DFT results

Crystal	Space group	Theory	Result
CuCo5S8	#216	PET-OMat-S (machine-learned potential)	volume of the conventional unit cell 827.2 Å³; number of formula units Z 4
Hg3Cu	#221	r2SCAN+SOC	volume of the conventional unit cell 78.17 Å³; number of atoms in the cell 4
PdCu	#187	PBEsol	volume of the conventional unit cell (2 atoms) 26.29 Å³
Zr3W2	#139	PET-OMat-S (machine-learned potential)	volume of the conventional unit cell 198.5 Å³; number of formula units Z 2; volume per atom 19.85 Å³